Crystal & Space group & Functional & Unit cell volume (5 atoms) [Å³] & Volume per atom [Å³] \\
\hline
In$_{2}$Ni$_{3}$ & P$\bar{3}$m1, No. 164 & WC & 76.33 & 15.27 \\